Simulation summary

compound; space group; system; functional; remark; result; expt.
RbCeMgBr6; P-31c, #163; -; HSE06; -; sizes of the largest moments within atomic spheres (Ce) 0.99 μB; -
CoNiAs; P4/nmm; -; r2SCAN; -; "permittivity at 633 nm (ε1) -2.2; permittivity at 633 nm (ε2) 22"; -
Ca3Ag2Zn4; C2/m, #12; -; r2SCAN; -; "shear modulus 17.7 GPa; Young's modulus 47.1 GPa; Poisson ratio 0.33; density 4.96 g/cm³; hydrostatic bulk modulus 41.5 GPa; universal anisotropy index 0.79"; -
NbB2; P63/mmc, #194; on the lattice of WB2; HSE06; -; calculated band gap 0.00 eV; unstrained NbB2 (phase not stated): band gap = 0 eV (metallic, no gap)
K4NaZn3F12; Im-3m; -; HSE06; -; calculated gap of one spin 7.73 eV; -
Cu2Pt3O8; C2/m, #12; -; r²SCAN+U; -; largest spin moment within a sphere 0.68 μB; -
Ag (111) deposited on Ta-terminated tungsten carbide-type TaN (0001); -; -; r²SCAN+rVV10; -; "work of separation 3.69 J/m²; work of adhesion (at most twice the metal's surface energy) 2.48 J/m²; contact angle 0 degrees; spacing 2.35 Å"; -
CdO; Fm-3m; -0.75% biaxial strain in the (110) plane; PBEsol; -; "density of states within about 0.2 eV of the Fermi level 0.214 states/eV per atom; mean Fermi velocity 2.320 10⁵ m/s; energy relative to the unstrained cell 0.911 meV/atom; mean in-plane stress, positive in tension -1.500 GPa"; -
Na2CaHfTe4; P2/m; at 6 GPa; PET-MAD-S 1.6 (machine-learned potential); -; lowest optical phonon at the zone centre (negative if imaginary) 44.73 cm⁻¹; -
L10-ordered MnGa; -; -; PBEsol+DMFT; not the ground state; "largest lasting moment of a d shell in the paramagnet 2.389 μB; largest instantaneous moment of a d shell 2.862 μB"; -
CoGa3; P42/mnm, #136; -; r2SCAN; -; "highest mode slope 4.3 cm-1/GPa; highest mode Gruneisen parameter 1.46; least Gruneisen parameter of modes from 50 cm-1 -1.0; bulk modulus 112 GPa"; -
Co4Pt; I4/m, #87; -; r2SCAN; -; highest NQR line (Co) 1.39 MHz; -
PuCmFe4; P-3m1, #164; -; the RPA on the volume (on r²SCAN's orbitals); -; volume by the RPA 16.20 Å³ per atom; -
RhIr3; I4/mmm; (001) surface, ending in 2 Ir over RhIr; r2SCAN; -; work function 5.63 eV; -
Ti (10-10) contact to ML WSSe (S side down); -; -; r²SCAN+rVV10; the sheet didn't stay whole; "unrelaxed work of separation 3.79 J/m²; spacing 1.55 Å; work function of the contact 3.94 eV; change of vacuum level on adding the sheet 0.373 eV"; -
CsPbCl3 (100) [Pm-3m] on a SrBi2Ta2O9 (100) [Cmc21] substrate; -; -; r²SCAN+rVV10; -; shortest distance across 2.35 Å; -
SrGeOSe2; P212121, #19; -; r2SCAN; -; "strongest infrared line 713 cm-1; strongest infrared line's intensity 467 km/mol; total infrared intensity 2094 km/mol; highest polar longitudinal frequency 801 cm-1"; -
ordered CaSe0.5S0.5; P63/mmc, #194; -; r2SCAN; -; "density 3.21 g/cm³; energy above competing phases 41 meV/atom; cohesive energy 4.77 eV/atom"; -
K2SrNb6Cl18; R-3, #148; -; HSE06; -; "calculated least direct gap 1.56 eV; calculated band gap with spin-orbit coupling 1.55 eV"; -
RbAuBr2Cl; C2/m, #12; -; r²SCAN+rVV10; -; "elastic constant (C44) 8.5 GPa; elastic constant (C55) 12.2 GPa; elastic constant (C66) 5.0 GPa; elastic constant (C15) 1.4 GPa; elastic constant (C25) -8.2 GPa; elastic constant (C35) -1.1 GPa"; -
YSi2 (10-10) [P6/mmm] on an Al2O3 (100) [C2/m] substrate; -; -; r²SCAN+rVV10; this method failed a lab check: work of separation; work of separation 0.35 J/m²; -
HfSiO4; I41/amd; Si on Hf's site next to a vacancy of Hf; HSE06; "the host may rearrange around Si_Hf–v_Hf(+3); another spin is within 0.1 eV"; net spin moment (charge +3) 5 μB; -
MgAl2SeS2Te; P1, #1; -; TASK; -; electron effective mass 0.42 m_e; -
Dy5Cd; C2/m, #12; -; r2SCAN; "4f moments left out; the magnetic order is undecided"; "largest atomic moment 0.23 μB; magnetisation 0.04 T; size of the spin polarisation at Fermi level 5 %"; -